* tetragonal NiCo$_5$Sc$_2$B$_2$ in P4/mbm: r2SCAN plasma frequency 2.76 eV, rms Fermi velocity 2.50 ×10⁵ m/s, resistivity times mean free path 20.0 ×10⁻¹⁶ Ω m², lowest plasma frequency 2.09 eV, highest plasma frequency 3.75 eV, resistivity times mean free path along best axis 12.2 ×10⁻¹⁶ Ω m²
* ScTiSbO6 in P-31c, (10-12) surface, ending in 2 O over 2 O and TiSb: r2SCAN outer atoms move out from slab middle (O) -0.03 Å
* tetragonal ZnIrCa$_2$N in P4/mmm: r2SCAN field gradient Vzz (Ca) -3.68 ×10²¹ V/m², field gradient's asymmetry (Ca) 0.85, quadrupole coupling size (Ca) 3.63 MHz, highest NQR line (Ca) 0.717 MHz, field gradient Vzz (Zn) -4.64 ×10²¹ V/m², field gradient's asymmetry (Zn) 0.00
* orthorhombic Cu$_2$AgPS$_4$ in Pmn2$_1$, electrons: r2SCAN + spin-orbit coupling highest power factor over relaxation time (300 K) 12 ×10¹⁰ W/(m K² s), highest power factor over relaxation time (600 K) 26 ×10¹⁰ W/(m K² s), highest power factor over relaxation time (900 K) 33 ×10¹⁰ W/(m K² s)
* monoclinic CdCu$_2$SiTe$_2$Se$_2$ in C2: HSE06 calculated least direct gap 1.36 eV, calculated band gap with spin-orbit coupling 1.24 eV
* tetragonal Zn$_2$MgY$_3$ in P4/mmm: r2SCAN plasma frequency 3.00 eV, rms Fermi velocity 3.28 ×10⁵ m/s, resistivity times mean free path 20.3 ×10⁻¹⁶ Ω m², lowest plasma frequency 2.87 eV, highest plasma frequency 3.23 eV, resistivity times mean free path along best axis 18.7 ×10⁻¹⁶ Ω m²
* tetragonal PtMoZrHf in P4mm: r2SCAN reflectance (450 nm) 56 %, reflectance (550 nm) 56 %, reflectance (633 nm) 55 %, reflectance (650 nm) 55 %
* NbPdSi in P63/mmc: SevenNet-0 (machine-learned potential) lowest optical phonon at the zone centre (negative if imaginary) 33.45 cm⁻¹
* trigonal FeSrTeO$_6$ in P$\bar{3}$1c: r2SCAN+U shifted to the HSE06 gap refractive index at long wavelengths 2.15, electronic permittivity 4.64, refractive index at 589 nm 1.98, birefringence at long wavelengths 0.410, birefringence at 589 nm 1.414, onset of direct absorption at 1 per μm 1.62 eV
* tetragonal Ga$_2$Co$_3$Mg in P4/mmm: r2SCAN absorption of a small sphere in water (400 to 700 nm) 18 μm²/μm³, absorption of a small sphere in water (700 to 1350 nm) 5.3 μm²/μm³
* rhombohedral RhMgF$_6$ in R$\bar{3}$: r2SCAN effective density of valence states at 300 K 1.6e+21 per cm³, distance to the next valence band of its spin 0.00 eV, distance to the valence top of the other spin 0.35 eV
* orthorhombic Ti$_2$CuLa$_5$O$_7$S$_5$ (100) surface in Pnma, S termination above O, from the bulk band edges: HSE06 surface ionization energy 5.27 eV
* trigonal InAgNaCl$_6$ in P312: r2SCAN+rVV10 plasma frequency 0.91 eV, rms Fermi velocity 1.07 ×10⁵ m/s, resistivity times mean free path 66.9 ×10⁻¹⁶ Ω m², lowest plasma frequency 0.83 eV, highest plasma frequency 1.06 eV, resistivity times mean free path along best axis 49.0 ×10⁻¹⁶ Ω m²
* monoclinic K3Mn(CO3)(PO4) in No. 11: HSE06 calculated least direct gap 5.11 eV
* chalcopyrite AlAgS$_2$, on the r2SCAN structure: r2SCAN0 calculated band gap 4.18 eV; vs experimental value: band gap = 3.13 eV (chalcopyrite)
* monoclinic C$_7$H$_8$N$_4$S in P2$_1$: r2SCAN + spin-orbit coupling valence spin splitting 0.00 meV, conduction spin splitting 1 meV